- rhombohedral lithium zirconium chloride (Li2ZrCl6) (No. 148): r2SCAN+rVV10 magnetic moment per formula unit 0.00 μB
- K2Cu2MnCl6 (C2/m): r2SCAN+U+rVV10 magnetic moment per formula unit 0.00 μB
- rhombohedral Ca2PCl (No. 166): r2SCAN+rVV10 magnetic moment per formula unit 0.00 μB
- cubic BaSrCaFeO6 (No. 216): vdW-DF-cx magnetic moment per formula unit 4.0 μB
- Sr2MnO3Cl (P4/nmm): r2SCAN+U magnetic moment per formula unit 4.00 μB
- monoclinic intermetallic LaCu2Au4 (No. 14): r2SCAN meta-GGA magnetic moment per formula unit 0.00 μB
- ScVO2Br2 (Pmm2): r2SCAN+D3(BJ) (remark: other calculations of this phase find no net moment) magnetic moment per formula unit 2.00 μB
- hexagonal calcium magnesium phosphide (CaMg2P2) (No. 194): r2SCAN meta-GGA magnetic moment per formula unit 0.00 μB